First-principles data

With derived from a search for surface states (r2SCAN), we obtain for tetragonal BeCdGe2P4 (I-4, #82) a semilocal E_g(surface)/E_g(bulk) of 96 %.